First-principles data

According to r²SCAN+rVV10, Nb₃Te₄(10-10) grown on Na₂PtO₂(001) (remark: this method failed a lab check: work of separation) has a W_sep of 0.85 J/m².
At the r²SCAN+rVV10 level, Mn₂Au(001) grown on SrO(100) (remark: this method failed a lab check: work of separation) shows a W_sep of 0.792 J/m².
According to r²SCAN+rVV10, Ti(0001) grown on BiAlO₃(11-20) (remark: this method failed a lab check: work of separation) has a W_sep of 4.60 J/m².
At the r²SCAN+rVV10 level, VN(100) grown on cubic GaN(100) (remark: this method failed a lab check: work of separation) shows a W_sep of 2.75 J/m².
According to r²SCAN+rVV10, hexagonal La(0001) grown on BaAgP(10-10) (remark: this method failed a lab check: work of separation) has a W_sep of 1.35 J/m².
At the r²SCAN+rVV10 level, Ta(110) grown on BaMoO₄(001), lattice match 2 (remark: this method failed a lab check: work of separation) shows a W_sep of 1.95 J/m².
At the r²SCAN+rVV10 level, NiSi₂(110) grown on CuBSe₂(101) (remark: this method failed a lab check: work of separation) shows a W_sep of 1.23 J/m².
At the r²SCAN+rVV10 level, Ge₂As₂Te₅(0001) grown on Ca₅P₃O₁₂F(11-20) shows a W_sep of 0.31 J/m², a shortest interatomic distance across the interface of 2.68 Å and a dipole potential step across the interface of 0.29 eV.
At the r²SCAN+rVV10 level, I41/amd Mo2N(001) on Fm-3m Ag(100) shows a W_sep of 2.49 J/m², a shortest interatomic distance across the interface of 2.35 Å and a contact potential difference V_CPD of -0.51 eV.
At the r²SCAN+rVV10 level, AgGaSe₂(110) grown on Bi₂Al₄O₉(100) shows a W_sep of 0.776 J/m², a shortest interatomic distance across the interface of 1.85 Å and a dipole potential step across the interface of 1.89 eV.
At the r²SCAN+rVV10 level, Pd(111) on W-ended WC(0001) (tungsten carbide structure) shows a W_sep of 5.12 J/m², an adhesion work (no more than twice the surface energy of the metal) of 3.78 J/m², an equilibrium wetting angle θeq of 0 ° and a vertical distance across the interface of 2.22 Å.
According to r²SCAN+rVV10, Pt(001) on an InTaO₄(010) substrate (remark: this method failed a lab check: a work of adhesion's change between two substrates) has a W_sep of 1.38 J/m², an adhesion work (no more than twice the surface energy of the metal) of 1.38 J/m² and an equilibrium wetting angle θeq of 117 °.